Computed values

BaTeO3 (barium tellurite) (space group P2_1/m)
functional: r²SCAN
bulk modulus B: 48 GPa